| Crystal | Space group | Functional | Conventional cell volume [Å³] | Number of formula units Z |
|---|---|---|---|---|
| monoclinic WFeB8 | C2/m, no. 12 | PET-OMat-S (machine-learned potential) | 159.7 | 2 |